Computed values

DFT-PBEsol run on YVOSe2 (space group C2/m), ferromagnetic (001) sheets with alternating magnetization finished: magnetic moment = 0.01 μB/atom